* ZrSn₃ (space group Pm-3m): r2SCAN+rVV10 cell volume V 94.40 Å³, number of formula units Z 1, volume per atom 23.60 Å³
* LaNiCuSi₂ (space group P4/nmm): GGA-PBEsol unit cell volume (Z = 2) 161.1 Å³
* ZrSiC₂ (space group P6₃mc): MS-PBEl unit cell volume 107.8 Å³, number of atoms in the cell 8
* Mn₄Fe₁₀Hg₃ (space group P-4m2): r²SCAN conventional cell volume 244.3 Å³, number of atoms in the cell 17, volume per atom 14.37 Å³
* Cu₂InBSe₄ (space group I-4): r2SCAN+rVV10 cell volume V (16 atoms) 325.0 Å³
* Fe₂KSe₂ (space group I4/mmm): GGA-PBEsol unit cell volume (10 atoms) 198.5 Å³
* GeGa4Te7 (space group P-3m1): DFT-LDA cell volume V (12 atoms) 308.2 Å³, volume per atom 25.68 Å³
* NiAlGe (space group F-43m): r²SCAN cell volume (Z = 4) 174.7 Å³
* Al₃Ga₂P₅ (space group I-4m2): GFN1-xTB (tight binding) unit cell volume 436.2 Å³, number of formula units Z 2
* Zr₃TiN₄ (space group Cmmm): PET-OMat-S (machine-learned potential) volume of the conventional unit cell 184.8 Å³, number of atoms in the cell 16
* Hf₂Se₃ (space group P2₁/m): r²SCAN conventional cell volume (Z = 2) 232.2 Å³
* Mg₃₀MnNbO₃₂ (space group P4/mmm): r2SCAN+U unit cell volume (64 atoms) 606.7 Å³
* InAl2GaSe6 (space group R3): DFT-LDA conventional cell volume (hexagonal axes) 638.8 Å³, number of atoms in the cell 30, volume per atom 21.29 Å³
* β-WP₂: HISS unit cell volume (12 atoms) 172.8 Å³
* MgZnSe₂ (space group Cm): PET-OMAD-S (machine-learned potential) volume of the unit cell 387.7 Å³, number of formula units Z 4
* Ba₂Zr₅N₈ (space group Cm): r²SCAN cell volume V 467.4 Å³, number of atoms in the cell 30
* Nb₂VAl (space group P4₂/mmc): r²SCAN conventional cell volume 132.6 Å³, number of atoms in the cell 8
* LiScZrO₄ (space group Pmc2₁): r²SCAN unit cell volume 167.0 Å³, number of formula units Z 2
* MgIn₂Se₄ (space group P-42m): MS-B86bl volume of the conventional unit cell (Z = 1) 209.3 Å³
* Co4Pd3 (space group R-3m): SevenNet-l3i5 (machine-learned potential) unit cell volume (hexagonal axes) 273.6 Å³, number of atoms in the cell 21
* GeSi₃ (space group P3m1): GFN1-xTB (tight binding) unit cell volume 90.23 Å³, number of atoms in the cell 4
* BaCd₂O₃ (space group Pmmn): r2SCAN+rVV10 volume of the conventional unit cell (Z = 2) 189.7 Å³
* B2AlAsSb2 (space group P3m1): PET-OMat-S (machine-learned potential) volume of the conventional unit cell 121.2 Å³, number of atoms in the cell 6
* SiS₂ (space group I4/mcm): HSE unit cell volume (Z = 4) 213.1 Å³, volume per atom 17.76 Å³